{"formula": "CaCo2N2", "sg": "I4/mcm, No. 140", "xc": "r2SCAN", "net magnetization [μB/atom]": 0.00}